GGA-PBEsol gives Hf substituting for Mg in wurtzite MgTe [P63mc] (1 in 18) (remark: doubtful: the moment doesn't fit the electron count, so bands are partly filled on this k-mesh) a cell spin magnetic moment of 1.793 μB and a largest atomic spin magnetic moment of 0.898 μB.

r²SCAN gives the neutral La vacancy in WLa2O6 [P21/c, #14] (36 atoms per supercell) (remark: doubtful: two programs disagree under PBEsol) a cell spin magnetic moment of 1 μB.

r2SCAN0 gives Sb substituting for Zn (site 2 of 5) in 15R-ZnS [R3m] (5% Sb) a cell spin magnetic moment of 1 μB and a largest atomic spin magnetic moment of 0.328 μB.

GGA-PBEsol gives a Se atom occupying a Br lattice site (3-fold site) in Li2Cs3Br5 [Cm, #8] (on 1 of 15 sublattice sites) a cell spin magnetic moment of 1 μB and a largest atomic spin magnetic moment of 0.500 μB.

r2SCAN+rVV10 predicts that a Ti atom occupying a Fe lattice site in FeAc2N3 [Immm, #71] (on 1 of 6 sublattice sites) (remark: doubtful: the moment doesn't fit the electron count, so bands are partly filled on this k-mesh) has a cell spin magnetic moment of 2.444 μB and a largest atomic spin magnetic moment of 2.591 μB.

GGA-PBEsol gives a Mn atom occupying a Si lattice site in wurtz-stannite CdCu2SiS4 (on 1 of 4 sublattice sites) a cell spin magnetic moment of 3 μB and a largest atomic spin magnetic moment of 2.876 μB.

PBEsol+SOC gives a neutral Zr vacancy (4-fold site) in Zr3PbO8 [I-42m] (24-atom cell) a cell spin magnetic moment of 3.998 μB, a largest atomic spin magnetic moment of 0.618 μB and a magnitude of the largest atomic orbital magnetic moment of 0.006 μB.

SCAN+rVV10 predicts that the neutral As vacancy (site 2 of 4) in AlGa2As2Sb [Pm, #6] (24 atoms per supercell) (remark: doubtful: the moment doesn't fit the electron count, so bands are partly filled on this k-mesh) has a cell spin magnetic moment of 0.629 μB and a largest atomic spin magnetic moment of 0.047 μB.

PBEsol+D3(BJ) gives a Se atom occupying a P lattice site in a sheet of CaPS3 (on 1 of 6 sublattice sites) a cell spin magnetic moment of 0.990 μB.

r2SCAN+D3(BJ) predicts that Cl substituting for O in BaP2O4H4 [Ccce] (1 in 16) has a cell spin magnetic moment of 1 μB and a largest atomic spin magnetic moment of 0.151 μB.

r2SCAN+rVV10 gives a Hf atom occupying a La lattice site in FeLa2LiO6 [R-3, #148] (on 1 of 8 sublattice sites) (remark: not the ground state) a cell spin magnetic moment of 11 μB and a largest atomic spin magnetic moment of 2.379 μB.

WC gives Co substituting for Hg in stannite Cu2HgGeS4 [I-42m] (1 in 4) a cell spin magnetic moment of 3.003 μB and a largest atomic spin magnetic moment of 2.095 μB.